We ran DFT-HSE06 on ZnTa2O6 (space group P-3) and found that its magnetic moment is 0.00 μB per formula unit. We ran DFT-r2SCAN on TiMnAs2 (space group P-3m1) and found that its magnetic moment is 4.21 μB per formula unit. When Ge2Ru3O10 (space group P-421m) is calculated with DFT-r2SCAN, the magnetic moment is 0.00 μB per formula unit. When Ag3Al2Te4I (space group Cm) is calculated with r2SCANh, the magnetic moment is 0.00 μB per formula unit. When LiCaFeAs2 (space group P21/c) is calculated with DFT-r2SCAN, the magnetic moment is 0.00 μB per formula unit. We ran DFT-HSE06 on BaSrNBr (space group R-3m) and found that its magnetic moment is 0.00 μB per formula unit. We ran DFT-PBE on Cd2Re2O7 (space group Fd-3m) (remark: other calculations of this phase find no net moment) and found that its magnetic moment is 1.23 μB per formula unit. When FeSbS2Te2 (space group P-6m2) is calculated with DFT-PBE (remark: another spin order may be lower), the magnetic moment is 1.36 μB per formula unit. When HfFePb2O6 (space group Fm-3m) is calculated with TM (remark: another spin order may be lower), the magnetic moment is 2.0 μB per formula unit. When Hg2SO4 (space group I-4m2) is calculated with DFT-r2SCAN, the magnetic moment is 0.00 μB per formula unit. When Ta2WMo2O14 (space group P1) is calculated with r2SCAN+rVV10, the magnetic moment is 0.00 μB per formula unit. When Sr2Ag2CoO2Se2 (space group I4/mmm) is calculated with DFT-HSE06 (remark: another spin order may be lower), the magnetic moment is 2.97 μB per formula unit. When Cr2Co3Ir3 (space group Fmmm) is calculated with DFT-PBEsol (remark: doubtful), the magnetic moment is 0.26 μB per formula unit. We ran DFT-r2SCAN on Al5BO5 (space group P3) and found that its magnetic moment is 0.00 μB per formula unit. We ran DFT-r2SCAN on Ba5Te3I3 (space group C2/m) and found that its magnetic moment is 0.00 μB per formula unit. We ran r2SCAN+rVV10 on Cs3TaSb8 (space group C2) and found that its magnetic moment is 0.00 μB per formula unit. We ran r2SCAN+rVV10 on LiBe6I13 (space group R-3) and found that its magnetic moment is 0.00 μB per formula unit. When FeCuMn4O8 (space group F-43m) is calculated with DFT-PBEsol (remark: not the ground state), the magnetic moment is 13.00 μB per formula unit. When Cs2AuBr (space group P4/mmm) is calculated with r2SCAN+rVV10, the magnetic moment is 0.00 μB per formula unit. We ran DFT-r2SCAN on Ni9Si (space group Cmmm) and found that its magnetic moment is 5.13 μB per formula unit. We ran DFT-PBEsol on CoAg3 (space group Pm-3m) (remark: doubtful; another spin order may be lower) and found that its magnetic moment is 1.41 μB per formula unit. We ran DFT-r2SCAN on Cu3AcTc4O12 (space group Im-3) and found that its magnetic moment is 0.00 μB per formula unit. We ran DFT-r2SCAN on CoNiBe2 (space group R-3m) (remark: the magnetic order is undecided) and found that its magnetic moment is 0.00 μB per formula unit. When TiRuCl6 (space group Fdd2) is calculated with r2SCAN+U, the magnetic moment is 0.00 μB per formula unit. When As2Se3 (space group R-3m) is calculated with r2SCAN+rVV10, the magnetic moment is 0.00 μB per formula unit. When Gd2H2IBr3 (space group P3m1) is calculated with r2SCAN+rVV10, the magnetic moment is 0.00 μB per formula unit. When double perovskite Ba2SmTaO6 (space group I4/m) is calculated with DFT-r2SCAN (remark: 4f moments left out), the magnetic moment is 0.00 μB per formula unit. We ran r2SCAN+rVV10 on Pr4BBr5 (space group C2/m) (remark: 4f moments left out) and found that its magnetic moment is 0.00 μB per formula unit. We ran DFT-r2SCAN on LaCuAl3 (space group I4mm) and found that its magnetic moment is 0.00 μB per formula unit. We ran rev-vdW-DF2 on WS5 (space group Cmcm) and found that its magnetic moment is 0.00 μB per formula unit. We ran DFT-r2SCAN on CsCl-type TiZn and found that its magnetic moment is 0.00 μB per formula unit. When MgGa2TeSe3 (space group P1) is calculated with r2SCAN+rVV10, the magnetic moment is 0.00 μB per formula unit.